DFT results

When Ti3Sn (Pm-3m, #221) is calculated with DFT-PBEsol, the softest optical mode frequency at q = 0 (negative if unstable) is 164.0 cm⁻¹.

When Cs4HgP2 (R-3m, #166) is calculated with DFT-PBEsol, the softest optical mode frequency at q = 0 (negative if unstable) is 31.69 cm⁻¹.

When TiPd7 (Fm-3m, #225) (-1.5% (001) biaxial strain) is calculated with GFN1-xTB (tight binding), the softest optical mode frequency at q = 0 (negative if unstable) is 39.19 cm⁻¹.

When ZnSnBi2 (I-42d, #122) is calculated with DFT (LDA), the softest optical mode frequency at q = 0 (negative if unstable) is 29.39 cm⁻¹.

We ran DFT-r2SCAN on W3Te4 (P63/m, #176) (uniaxial strain ∥ [1-100]: +3%) and found that its softest optical mode frequency at q = 0 (negative if unstable) is 34.97 cm⁻¹.

When Fe2SnGe (P4/mmm) is calculated with DFT (LDA), the softest optical mode frequency at q = 0 (negative if unstable) is 83.80 cm⁻¹.

We ran r2SCAN+rVV10 on Bi4Te4SeS (P2/m, #10) and found that its softest optical mode frequency at q = 0 (negative if unstable) is 35.86 cm⁻¹.

When LiVTe2 (P63/mmc) (+2% biaxial strain in the (0001) plane, other dimensions held) is calculated with DFT (LDA), the softest optical mode frequency at q = 0 (negative if unstable) is 36.14 cm⁻¹.

When V5Ni (Cmmm, #65) (same cell size and shape as V5Pt) is calculated with DFT-PBEsol, the softest optical mode frequency at q = 0 (negative if unstable) is 132.7 cm⁻¹.

We ran DFT-PBEsol on CaAuBi (P63mc) (on the lattice of CaAuSb) and found that its softest optical mode frequency at q = 0 (negative if unstable) is 55.00 cm⁻¹.

When ZrTiTe4 (P2/m, #10) is calculated with HSE06+D3(BJ), the softest optical mode frequency at q = 0 (negative if unstable) is 62.20 cm⁻¹.

When Ca2SnSe2S (Imm2) is calculated with DFT-PBEsol, the softest optical mode frequency at q = 0 (negative if unstable) is 56.96 cm⁻¹.

We ran DFT-PBEsol on A15 V3Sn (uniaxial strain ∥ [110]: -0.5%) and found that its softest optical mode frequency at q = 0 (negative if unstable) is 87.97 cm⁻¹.

When tetragonal CHN (P = 2 GPa) is calculated with rVV10, the softest optical mode frequency at q = 0 (negative if unstable) is 264.0 cm⁻¹.

When LiRhS2 (P-3m1, #164) is calculated with DFT-PBEsol, the softest optical mode frequency at q = 0 (negative if unstable) is 187.2 cm⁻¹.

We ran PET-MAD-S 1.6 (machine-learned potential) on Mg7In (Fm-3m, #225) and found that its softest optical mode frequency at q = 0 (negative if unstable) is 94.17 cm⁻¹.

When Hf3TiRh4P4 (P-43m, #215) (same cell size and shape as Hf3TiRh4As4) is calculated with DFT-r2SCAN, the softest optical mode frequency at q = 0 (negative if unstable) is 104.5 cm⁻¹.

When Na2MoBr6 (R-3) (-1.5% uniaxial strain along [11-20]) is calculated with r2SCAN+rVV10, the softest optical mode frequency at q = 0 (negative if unstable) is 31.14 cm⁻¹.

When L10 NiFe (P4/mmm, #123) is calculated with optPBE-vdW, the softest optical mode frequency at q = 0 (negative if unstable) is 194.7 cm⁻¹.

We ran MACE-MPA-0 (machine-learned potential) on Bi2RuFeO6 (P4/mmm, #123) and found that its softest optical mode frequency at q = 0 (negative if unstable) is -285.2 cm⁻¹.

When hexagonal InGaO3 (P63/mmc, #194) is calculated with DFT-r2SCAN, the softest optical mode frequency at q = 0 (negative if unstable) is 86.81 cm⁻¹, the average high-frequency dielectric constant is 4.093, the orientationally averaged refractive index in the long-wavelength limit is 2.023 and the birefringence Δn (ne − no) is -0.015.

When Sc2CoAg (P4/mmm, #123) is calculated with PET-OMat-S (machine-learned potential) (remark: doubtful: it relaxed to a cell whose proportions differ from the given one's by over 8%), the softest optical mode frequency at q = 0 (negative if unstable) is 95.91 cm⁻¹.

When LaPdInGa2 (I-4m2, #119) is calculated with DFT-HSE06, the softest optical mode frequency at q = 0 (negative if unstable) is 65.37 cm⁻¹.

When Sr3CaBr8 (I4/mmm, #139) is calculated with WC, the softest optical mode frequency at q = 0 (negative if unstable) is 39.64 cm⁻¹.